DFT results

HSE predicts that Ba2Pb in Fm-3m has a magnetic moment of 0.00 μB per formula unit.